At the r2SCAN level, Mg5Ag2Ga5 (space group C2/m) shows a nearest neighbours (Ga–Ga) of 2.56 Å, a nearest neighbours (Ag–Ga) of 2.59 Å, a nearest neighbours (Mg–Ga) of 2.82 Å and a nearest neighbours (Mg–Ag) of 2.89 Å.
At the r²SCAN+rVV10 level, BeZnGe2As4 (space group I-4) shows a calculated band gap of 0.91 eV.
At the HSE06 level, a neutral O vacancy (site 6 of 6) in Sr2H3B5O11 (space group C2) (supercell of 42 atoms) shows a mean outward shift of the defect site's first shell of neighbours of -0.188 Å and a largest shift of a host atom of 0.258 Å.
According to r²SCAN+U+rVV10, BiCuNi2O6 (space group R3) has a calculated least direct gap of 0.78 eV.